DFT results

Compound  Theory  Remark  Phonon entropy S$_{ph}$ (T = 300 K) [k_B per atom]  Zero-point energy (ZPE) [meV/atom]
glassy Hf$_{23.8}$Al$_{7.9}$Zr$_{5.5}$Si$_{2.4}$O$_{30.8}$N$_{29.6}$  r²SCAN+rVV10  a learned potential made the glass  2.24  74.3
glassy silicon boron titanium oxide (Si$_{0.5}$B$_{0.45}$Ti$_{0.05}$O$_{1.775}$)  r²SCAN+rVV10  a learned potential made the glass; the cells have voids  1.68  114
glassy lanthanum titanium oxide (La$_{0.61}$Ti$_{0.39}$O$_{1.695}$)  r²SCAN+rVV10  a learned potential made the glass  2.72  60.4
glassy Te-Ge-As-Sn (26 at.% Ge, 19 at.% As and 5 at.% Sn, balance Te)  r²SCAN+rVV10  a learned potential made the glass  5.45  21.9
glassy silicon barium oxide (Si$_{0.61}$Ba$_{0.39}$O$_{1.61}$)  r²SCAN+rVV10  a learned potential made the glass  2.43  84.4
glassy Te$_{23.5}$O$_{64.7}$Li$_{5.9}$Nb$_{5.9}$  r²SCAN+rVV10  a learned potential made the glass  2.74  64.3
amorphous Hf92La8 oxide  r²SCAN+rVV10  a learned potential made the glass  2.49  66.4
glassy Al$_{12.7}$Hf$_{8.7}$Si$_{8.7}$Zr$_{6.2}$O$_{57.9}$N$_{5.7}$  r²SCAN+rVV10  a learned potential made the glass  1.94  84.7
melt-quenched amorphous Ni-P-Pt-Au (25 at.% P, 16 at.% Pt and 15 at.% Au, balance Ni)  r²SCAN  a learned potential made the glass  4.11  34.5
amorphous Si94Ge6 oxide  r²SCAN+rVV10  a learned potential made the glass; the cells have voids  1.71  104
glassy Si-Mg-O (cation ratio Si:Mg = 95:5)  r²SCAN+rVV10  a learned potential made the glass  1.70  104
glassy Zr$_{34}$La$_{1.8}$O$_{51.4}$N$_{12.8}$  r²SCAN+rVV10  a learned potential made the glass  2.31  67.4